Simulation summary

With MACE-MPA-0 (machine-learned potential), we obtain for InLaTe₂ (space group #160) a volume of the conventional unit cell (hexagonal axes, 12 atoms) of 459.2 Å³.

With r²SCAN+rVV10, we obtain for C₄Hg₄N₇P (space group #1) a unit cell volume of 263.1 Å³ and a number of formula units Z of 1.

With r²SCAN, we obtain for B1 ClLi a conventional cell volume (8 atoms) of 132.0 Å³.

With GGA-PBEsol, we obtain for HfO₃Sr (space group #127) (remark: doubtful) a volume of the conventional unit cell (Z = 2) of 134.8 Å³.